Calculated properties

monoclinic MoLaBa₂O₆ [P2₁/c, #14] by r2SCAN+U -> volume 16 A^3/atom
tetragonal Cu₂CaO₄ [I4₁/a, #88] by Boltzmann equation in r2SCAN+U -> wave-like tunneling fraction of the lattice thermal conductivity at 300 K from the Boltzmann transport equation with r2SCAN+U 1.98 %, r2SCAN+U Boltzmann-transport phonon thermal conductivity anisotropy factor (highest/lowest direction) at T = 300 K 1.33, κ_lat along the lowest-conductivity axis (T = 300 K, BTE, r²SCAN+U) 15.11 W/m-K, mean phonon Γ/ω (r2SCAN+U, 300 K) 1.0 %, average κ_lat (r2SCAN+U, 300 K) 16.75 W/m-K
orthorhombic PdBa₃ [Cmcm, #63] by r2SCAN+rVV10 -> principal EFG component Vzz at the Pd site -9.14 ×10²¹ V/m², asymmetry parameter η of the Pd EFG tensor 0.54, magnitude of the Pd quadrupole coupling constant 146 MHz, highest NQR transition frequency for Pd 41.6 MHz
tetragonal CaCuCmO₃Cl [P4/nmm, #129] by DFT (r2SCAN) -> distance to the convex hull 11 meV atom⁻¹, E_coh 5.34 eV per atom, density 7.00 g cm⁻³, total magnetic moment 0.00 μB per formula unit, DFT+SOC formation energy -2.529 eV per atom